Computed values

With r2SCAN, we obtain for Li2CoW2O8 (space group P-1) a cell volume of 134.8 Å³ and a number of atoms in the cell of 13.
Calculations on MgAgAs-type ScAuSn with r2SCAN yield a cell volume V of 270.1 Å³, a number of formula units Z of 4 and a volume per atom of 22.51 Å³.
Calculations on Nb2Rh2In (space group I4/mmm) with r2SCAN yield a unit cell volume (Z = 2) of 168.7 Å³ and a volume per atom of 16.87 Å³.
With r2SCAN, we obtain for CeNiBiH2 (space group P63/mmc) a volume of the conventional unit cell (10 atoms) of 150.7 Å³ and a volume per atom of 15.07 Å³.
With r2SCAN, we obtain for RbMgAsBr6 (space group P312) a unit cell volume of 317.6 Å³ and a number of atoms in the cell of 9.
With PBE, we obtain for CdMgSSe (space group P3m1) a cell volume of 105.6 Å³ and a number of formula units Z of 1.
With r2SCAN+rVV10, we obtain for pyrochlore Pr2Sn2O7 a volume of the conventional unit cell of 1206 Å³ and a number of formula units Z of 8.
With TM, we obtain for CsCl3 (space group R-3m) a volume of the unit cell (hexagonal axes) of 363.0 Å³ and a number of atoms in the cell of 12.
Calculations on Hf3MnCu3Be2 (space group P-62m) with PBEsol yield a conventional cell volume of 126.3 Å³ and a number of formula units Z of 1.
Calculations on Li2MnV3O8 (space group R3) with r2SCAN+U yield a volume of the conventional unit cell (hexagonal axes, 42 atoms) of 434.7 Å³.
With r2SCAN, we obtain for Pd2AuTl (space group Fm-3m) a unit cell volume (Z = 4) of 277.9 Å³ and a volume per atom of 17.37 Å³.
With r2SCAN, we obtain for KFe2Te3 (space group P21/m) a conventional cell volume (12 atoms) of 382.6 Å³.
Calculations on Pb5C4Ge (space group Cm) with PET-OMAD-S (machine-learned potential) yield a volume of the unit cell (20 atoms) of 408.9 Å³ and a volume per atom of 20.45 Å³.
Calculations on Ru4Pt3 (space group Imm2) with PBEsol yield a volume of the unit cell (14 atoms) of 196.3 Å³.
Calculations on AgGa2AsSe2 (space group I-4m2) with r2SCAN yield a cell volume V of 290.6 Å³, a number of formula units Z of 2 and a volume per atom of 24.22 Å³.
Calculations on LaRu2Al2B (space group P4/mmm) with PET-OMat-S (machine-learned potential) yield a unit cell volume (6 atoms) of 101.3 Å³.